DFT results

[DFT (r2SCAN)] potassium indium aluminum fluoride K2InAlF8 (space group No. 1): largest longitudinal piezoelectric stress coefficient e = 0.31 C/m², largest coupling k² of a plate's longitudinal thickness vibration = 2.5 %